[SevenNet-0 (machine-learned potential)] B2 AlRu in Pm-3m: volume of the unit cell (Z = 1) = 27.19 Å³, volume per atom = 13.60 Å³
[r²SCAN] monoclinic Au6CrPd2 in C2/m (remark: not the ground state): volume of the unit cell (18 atoms) = 299.9 Å³
[r²SCAN+rVV10] Cs3La2Cl9 in P-3m1: volume of the unit cell = 485.7 Å³, number of atoms in the cell = 14
[PET-MAD-S 1.6+D3(BJ) (machine-learned potential)] trigonal Al2Cd2S2Se3 in P-3m1: volume of the unit cell (9 atoms) = 206.6 Å³
[r²SCAN] hexagonal Ge3Sc5 in P63/mcm: volume of the unit cell (Z = 2) = 321.9 Å³
[PET-MAD-S 1.6 (machine-learned potential)] TaMo2 in I4/mmm: volume of the unit cell (6 atoms) = 98.55 Å³, volume per atom = 16.43 Å³
[GGA-PBE] hexagonal HLi5S2 in P63/mmc: volume of the unit cell = 232.6 Å³, number of formula units Z = 2
[r²SCAN] tetragonal Bi2HoIO4 in P4/mmm: volume of the unit cell (8 atoms) = 147.9 Å³, volume per atom = 18.49 Å³
[GGA-PBEsol] cubic NZr4 in Pm-3m: volume of the unit cell (Z = 1) = 91.79 Å³, volume per atom = 18.36 Å³
[MACE-MPA-0 (machine-learned potential)] B1 NZr: volume of the unit cell = 97.95 Å³, number of atoms in the cell = 8, volume per atom = 12.24 Å³
[r²SCAN] monoclinic CoCsI8Y5 in P2/m: volume of the unit cell (Z = 1) = 558.3 Å³, volume per atom = 37.22 Å³
[PET-OMAD-S (machine-learned potential)] TiZrSnC in P-6m2: volume of the unit cell (8 atoms) = 128.4 Å³
[r²SCAN] tetragonal GeTiV in I4/mmm: volume of the unit cell = 179.7 Å³, number of formula units Z = 4
[r²SCAN] rock-salt SeSr: volume of the unit cell = 247.0 Å³, number of formula units Z = 4
[r²SCAN] tetragonal B4CoY in I4/mmm: volume of the unit cell = 476.6 Å³, number of formula units Z = 8, volume per atom = 9.930 Å³
[SevenNet-0 (machine-learned potential)] triclinic CaIn2Pd4Sr3 in P1: volume of the unit cell = 257.0 Å³, number of formula units Z = 1